DFT results

1. YGe2Br6F (P-6m2, hexagonal): r²SCAN+rVV10 unit-cell volume (Z = 1) 301.1 Å³, volume per atom 30.11 Å³
2. Sr3In3Ge2TaO14 (P321): SevenNet-0+D3(BJ) (machine-learned potential) unit-cell volume (Z = 1) 347.4 Å³
3. BaSF (C2/m, monoclinic): DFT (LDA) unit-cell volume 255.3 Å³, number of atoms in the cell 12, volume per atom 21.27 Å³
4. Mg4SeTe3 (Cmmm, orthorhombic): PET-OMat-S (machine-learned potential) unit-cell volume 404.0 Å³, number of formula units Z 2, volume per atom 25.25 Å³
5. SiC3 (P-4m2): DFT-r2SCAN unit-cell volume (Z = 1) 32.02 Å³, volume per atom 8.004 Å³
6. Li2CrNb2S6 (P-3m1, trigonal): r²SCAN+rVV10 unit-cell volume 182.6 Å³, number of formula units Z 1
7. WHf2SiO8 (Pm, monoclinic): DFT-PBEsol unit-cell volume (Z = 1) 131.2 Å³, volume per atom 10.94 Å³
8. MgCdZn2S4 (P3m1): DFT-PBEsol unit-cell volume 171.2 Å³, number of atoms in the cell 8
9. Zr3AlC (Pm-3m, cubic): DFT-r2SCAN unit-cell volume 92.26 Å³, number of formula units Z 1
10. MgHfAg2 (Fm-3m, cubic): DFT-r2SCAN unit-cell volume 295.5 Å³, number of atoms in the cell 16
11. WMo5N3 (P3m1, trigonal): DFT-HSE06 unit-cell volume 105.7 Å³, number of atoms in the cell 9, volume per atom 11.74 Å³
12. Cd3HgTe4 (R3m, rhombohedral): DFT-PBEsol unit-cell volume (hexagonal axes) 822.0 Å³, number of formula units Z 3